Compound & Symmetry & System & Method & Result \\
\hline
Ba$_{2}$CdO$_{3}$ & Immm & - & PBEsol & lowest zone-center optical phonon frequency (negative if imaginary) -139.0 cm-1; one-third of the trace of the high-frequency dielectric tensor 5.017; long-wavelength index of refraction (isotropic average) 2.240 \\
La$_{2}$Rh$_{3}$In & R-3m & - & r2SCAN & orbital-resolved DOS at E$_{F}$ for La 5d (eV⁻¹ per La atom) 0.36; orbital-resolved DOS at E$_{F}$ for La 4f (eV⁻¹ per La atom) 0.057; orbital-resolved DOS at E$_{F}$ for Rh 4d (eV⁻¹ per Rh atom) 0.32; orbital-resolved DOS at E$_{F}$ for In 5s (eV⁻¹ per In atom) 0.008; orbital-resolved DOS at E$_{F}$ for In 5p (eV⁻¹ per In atom) 0.33 \\
Li2SnSe3 & Cc & electrons & HSE06 + spin-orbit coupling & largest ratio of power factor to scattering time at 300 K with a thermopower of at least 100 μV/K in magnitude 2.5 ×10¹⁰ W/(m K² s); largest ratio of power factor to scattering time at 600 K with a thermopower of at least 100 μV/K in magnitude 14 ×10¹⁰ W/(m K² s) \\
FrHgF$_{4}$ & C2/c & - & r2SCAN & E(VB) − E(VB−1) in the spin channel of the valence-band maximum 0.00 eV \\
ST12 Ge & - & at 300 K & r2SCAN & phonon frequency below which 50% of the heat is carried for a grain size of 100 nm 64 cm-1; phonon frequency below which 90% of the heat is carried for a grain size of 100 nm 140 cm-1 \\
AuCd$_{2}$Zn & Fm-3m & - & G0W0 from r²SCAN & τ$_{e}$ at 2 eV (G₀W₀) 14.2 fs; inelastic mean free path of electrons at 2 eV from one-shot GW 19.9 nm; inelastic mean free path of electrons at 5 eV from one-shot GW 4.5 nm; quasihole lifetime at 2 eV from one-shot GW 14.3 fs; hole IMFP at 2 eV (G0W0) 18.7 nm \\
Ag$_{2}$MgGeSe$_{4}$ & I-4 & n-type conduction & r²SCAN + spin-orbit coupling & Seebeck coefficient at 300 K and a carrier concentration of 1e+18 cm⁻³ -247 μV/K; Seebeck coefficient at 300 K and a carrier concentration of 1e+19 cm⁻³ -91 μV/K; Seebeck coefficient at 300 K and a carrier concentration of 1e+20 cm⁻³ -29 μV/K \\
TiTa2CN2 & P3m1 & - & LAK & total magnetic moment per atom 0.12 μ_B/atom \\